{"compound": "Na2SrMnV2O8", "space_group": "P2_1/c", "method": "HSE06", "maximum magnitude of the atomic-sphere moment μ(Mn) [μ_B]": 4.19}